Calculated properties

Q: What does PET-MAD-S 1.6+D3(BJ) (machine-learned potential) give for monoclinic W₂TiS₅Te (Cm, monoclinic)?
A: The conventional cell volume is 356.7 Å³, the number of atoms in the cell is 18 and the volume per atom is 19.81 Å³.

Task: estimate the SOGGA result for cubic ScTiFe₄ (F4̄3m, cubic) (remark: doubtful).
Answer: unit cell volume 306.1 Å³, number of formula units Z 4 and volume per atom 12.75 Å³

Q: What does r²SCAN give for monoclinic Sr₂CeCu₂Se₅ (C2/m, monoclinic)?
A: The unit cell volume (Z = 2) is 494.0 Å³.

Q: What does r²SCAN give for monoclinic K₂W₂O₇ (P2₁/c, monoclinic)?
A: The cell volume V is 321.4 Å³ and the number of formula units Z is 2.

Q: What does r²SCAN give for rhombohedral Ba₂PbB₆O₁₂ (R3̄c, rhombohedral)?
A: The unit cell volume (hexagonal axes) is 1688 Å³ and the number of formula units Z is 6.

Q: What does r²SCAN give for rhombohedral MnFe₇ (R3̄m, rhombohedral)?
A: The cell volume V (hexagonal axes, 24 atoms) is 291.1 Å³.

Q: What does r²SCAN give for LiSr2IrH6 (Fm-3m)?
A: The unit cell volume is 464.4 Å³ and the number of atoms in the cell is 40.

Task: estimate the SevenNet-0 (machine-learned potential) result for tetragonal Y₂Sb₄O₈BrCl (I4/mmm, tetragonal).
Answer: unit cell volume 525.2 Å³, number of atoms in the cell 32 and volume per atom 16.41 Å³